compound & symmetry & system & method & remark & result \\
\hline
film of a-Ti$_{0.6}$Y$_{0.4}$O$_{1.8}$ on GaN & - & - & r²SCAN with hybrid band edges & a learned potential made the glass & valence band offset (barrier for holes) 0.899 eV \\
HfCoNiZn & F$\bar{4}$3m & - & r2SCAN & - & imaginary part of the dielectric constant due to interband transitions at 0.5 eV 51; imaginary part of the dielectric constant due to interband transitions at 0.75 eV 33; imaginary part of the dielectric constant due to interband transitions at 1 eV 28; imaginary part of the dielectric constant due to interband transitions at 1.25 eV 30; imaginary part of the dielectric constant due to interband transitions at 1.5 eV 23; imaginary part of the dielectric constant due to interband transitions at 2 eV 21 \\
2H-aluminum nitride & - & arsenic incorporated on the nitrogen sublattice, in the growth that favours it most & r²SCAN with HSE06 band edges & - & charge-state +3 formation energy (E$_F$ at the VB maximum) 1.14 eV; charge-state +2 formation energy (E$_F$ at the VB maximum) 1.50 eV; charge-state +1 formation energy (E$_F$ at the VB maximum) 2.27 eV; charge-state 0 formation energy (E$_F$ at the VB maximum) 3.72 eV; charge-state -1 formation energy (E$_F$ at the VB maximum) 9.49 eV; charge-state -2 formation energy (E$_F$ at the VB maximum) 15.66 eV \\
Sr$_2$LaTaN$_4$ & Pmn2$_1$ & - & r2SCAN & - & phonon free energy at 50 K 55 meV/atom; phonon free energy at 100 K 52 meV/atom; phonon free energy at 200 K 38 meV/atom; phonon free energy at 298 K 16 meV/atom; phonon free energy at 600 K -90 meV/atom; phonon free energy at 1000 K -287 meV/atom \\
film of rhombohedral Ga$_2$O$_3$(0001) on cubic Ag(111) & - & - & r²SCAN+rVV10 & an idealized interface; this method failed its lab check & inverse interface capacitance with both electronic and lattice screening -1.6 m²/F; interface contribution to EOT (relaxed ions) -0.5 Å \\
Er$_2$Cu$_2$Pb & Cmmm & - & r2SCAN & - & D$_{calc}$ 10.55 g cm⁻³; E$_{compound}$ − E$_{competing}$ phases 17 meV/atom; N(E$_F$) 0.62 per eV per atom \\
LaCuBr$_4$ & C2/c & - & r²SCAN+rVV10 & - & ⟨q$_{Bader}$⟩(La) 2.00 e; ⟨q$_{Bader}$⟩(Cu) 0.53 e; ⟨q$_{Bader}$⟩(Br) -0.63 e \\
NASICON-type silver zirconium phosphate & - & - & r2SCAN & - & E$_f$ -2.75 eV per atom \\